HRhS2 in Pmn21, ε_biax = +0.8% in the (010) plane | HLE16 | calculated minimum direct band gap 0.472 eV